According to r²SCAN, Zr6SnSb2 in P-62m has an electrons per atom (filled shells, Zr 4d) of 3.2, a band centre from the Fermi level (filled shells, Zr 4d) of -1.87 eV, an electrons per atom (filled shells, Sn 5s) of 1.3, a band centre from the Fermi level (filled shells, Sn 5s) of -8.39 eV, an electrons per atom (filled shells, Sn 5p) of 3.0 and a band centre from the Fermi level (filled shells, Sn 5p) of -3.02 eV.
According to r²SCAN, monoclinic TiPd2CuAu in P2_1/m has an electrons per atom (filled shells, Au 5d) of 9.6 and a band centre from the Fermi level (filled shells, Au 5d) of -4.96 eV.
According to r2SCAN+rVV10, NaPmTe2 in R-3m has an electrons per atom (filled shells, Pm 5d) of 1.9, an electrons per atom (filled shells, Te 5s) of 1.7, a band centre from the valence band top (filled shells, Te 5s) of -10.13 eV, an electrons per atom (filled shells, Te 5p) of 4.8 and a band centre from the valence band top (filled shells, Te 5p) of -1.69 eV.
At the r2SCAN+rVV10 level, tetragonal LaCu2Sb2O4Se2 in I4/mmm shows an electrons per atom (filled shells, Sb 5s) of 1.7, a band centre from the Fermi level (filled shells, Sb 5s) of -7.85 eV, an electrons per atom (filled shells, Sb 5p) of 1.5, a band centre from the Fermi level (filled shells, Sb 5p) of -5.16 eV, an electrons per atom (filled shells, O 2p) of 4.9 and a band centre from the Fermi level (filled shells, O 2p) of -4.43 eV.
At the r²SCAN level, monoclinic NaTi2O2(AsO4) in C2/c shows an electrons per atom (filled shells, Ti 3d) of 2.0, a band centre from the valence band top (filled shells, Ti 3d) of -3.36 eV, an electrons per atom (filled shells, As 4s) of 1.4, a band centre from the valence band top (filled shells, As 4s) of -6.82 eV, an electrons per atom (filled shells, As 4p) of 1.6 and a band centre from the valence band top (filled shells, As 4p) of -4.12 eV.
At the r²SCAN level, orthorhombic Pd13In3 in Amm2 shows an electrons per atom (filled shells, Pd 4d) of 9.3, a band centre from the Fermi level (filled shells, Pd 4d) of -2.47 eV, an electrons per atom (filled shells, In 5s) of 1.0, a band centre from the Fermi level (filled shells, In 5s) of -6.42 eV, an electrons per atom (filled shells, In 5p) of 1.9 and a band centre from the Fermi level (filled shells, In 5p) of -3.65 eV.
At the r²SCAN level, orthorhombic RhIr3ZnB3 in Pmmm shows an electrons per atom (filled shells, Rh 4d) of 8.3, a band centre from the Fermi level (filled shells, Rh 4d) of -3.39 eV, an electrons per atom (filled shells, Ir 5d) of 7.9, a band centre from the Fermi level (filled shells, Ir 5d) of -3.96 eV, an electrons per atom (filled shells, Zn 3d) of 10 and a band centre from the Fermi level (filled shells, Zn 3d) of -7.52 eV.
At the r2SCAN+rVV10 level, triclinic C16H8Cl2N2O2S2 in P-1 shows an electrons per atom (filled shells, C 2p) of 2.5, a band centre from the valence band top (filled shells, C 2p) of -6.06 eV, an electrons per atom (filled shells, H 1s) of 0.6, a band centre from the valence band top (filled shells, H 1s) of -7.23 eV, an electrons per atom (filled shells, O 2p) of 4.6 and a band centre from the valence band top (filled shells, O 2p) of -4.62 eV.
At the r²SCAN level, monoclinic LaNb2O6 in C2/m shows an electrons per atom (filled shells, La 5d) of 1.0, a band centre from the Fermi level (filled shells, La 5d) of -5.75 eV, an electrons per atom (filled shells, La 4f) of 0.2, a band centre from the Fermi level (filled shells, La 4f) of -4.57 eV, an electrons per atom (filled shells, Nb 4d) of 2.7 and a band centre from the Fermi level (filled shells, Nb 4d) of -6.13 eV.
At the r2SCAN+rVV10 level, hexagonal ordered Rb2.5Na0.5As in P6_3/mmc shows an electrons per atom (filled shells, Rb 4p) of 6.0, a band centre from the valence band top (filled shells, Rb 4p) of -12.19 eV, an electrons per atom (filled shells, As 4s) of 1.8, a band centre from the valence band top (filled shells, As 4s) of -8.54 eV, an electrons per atom (filled shells, As 4p) of 4.7 and a band centre from the valence band top (filled shells, As 4p) of -0.40 eV.
At the r2SCAN+rVV10 level, CaGa2Se4 in Cccm shows an electrons per atom (filled shells, Ga 4s) of 1.0, a band centre from the valence band top (filled shells, Ga 4s) of -6.76 eV, an electrons per atom (filled shells, Ga 4p) of 1.7, an electrons per atom (filled shells, Se 4p) of 4.7 and a band centre from the valence band top (filled shells, Se 4p) of -2.06 eV.
According to r²SCAN, tetragonal MgHfZr2N in P4/mmm has an electrons per atom (filled shells, Hf 5d) of 3.0, a band centre from the Fermi level (filled shells, Hf 5d) of -2.06 eV, an electrons per atom (filled shells, Zr 4d) of 3.1, a band centre from the Fermi level (filled shells, Zr 4d) of -1.90 eV, an electrons per atom (filled shells, N 2p) of 4.1 and a band centre from the Fermi level (filled shells, N 2p) of -5.12 eV.